First-principles data

- triclinic C₁₅H₁₈N₂O₄ [P-1]: r2SCAN+rVV10 nearest neighbours (C–H) 1.08 Å, nearest neighbours (C–N) 1.30 Å, nearest neighbours (C–O) 1.34 Å, nearest neighbours (C–C) 1.37 Å
- orthorhombic CuInTiTe₃ [Cmcm]: r2SCAN+rVV10 resistivity times mean free path along worst axis 198 ×10⁻¹⁶ Ω m²
- CaPdP2O7 [Imma], at 600 K: DFT-r2SCAN lattice thermal conductivity 2.0 W/(m K), isotopically pure lattice thermal conductivity 2.0 W/(m K), lattice thermal conductivity in 100 nm grains 1.8 W/(m K), lattice thermal diffusivity 0.72 mm²/s, isochoric heat capacity 2.85 MJ/(m³ K), heat capacity weighted anharmonic linewidth percent of frequency 3.5
- Cu2Mo2O7 [P-1]: r2SCAN+U calculated band gap 0.67 eV
- monoclinic SbS₂(31-2) surface [C2/m], top layer S, then S, S and SbS: r2SCAN+rVV10 outer atoms move out from slab middle (S) 0.01 Å
- orthorhombic BPS₄ [I222], B vacancy, optimal growth conditions for forming the defect: r2SCAN+rVV10 with HSE06 band edges formation energy with Fermi level in mid gap 1.32 eV
- In4GaN5 [I-4], +2.4% biaxial strain in the (001) plane, other dimensions held: r2SCAN+D4 energy relative to the unstrained cell 16.21 meV/atom, mean in-plane stress, positive in tension 7.045 GPa
- orthorhombic Sc₃AlB₄ [Pmmm]: DFT-r2SCAN unscreened plasma energy of free electrons 3.94 eV, least unscreened plasma energy over polarisations 3.36 eV, lowest plasmon 18.42 eV, sunlight absorbed by an opaque piece 51 %, daylight through a 10 nm film 33 %, width of hyperbolic range 0.00 eV
- tetragonal UNi₂Ge₂(103) surface [I4/mmm], top layer Ni, then Ge: DFT-r2SCAN work function 4.10 eV
- monoclinic Rb₂FeI₄ [P2₁]: r2SCAN+U+rVV10 shifted to the HSE06 gap refractive index at 589 nm (along b) 1.88, refractive index at 589 nm (at 30° from a) 1.89, refractive index at 589 nm (at 10° from c) 1.90
- tetragonal BaAg₂O₄ [I4₁/a]: DFT-r2SCAN electron Frohlich coupling 2.41, electron polaron binding 87 meV, electron polaron mass 5.8 m_e, mean longitudinal polar phonon 35 meV
- cubic Mn₂WAl [Fm-3m]: DFT-r2SCAN elastic constant (C11) 199 GPa, elastic constant (C12) 125 GPa, elastic constant (C44) 133 GPa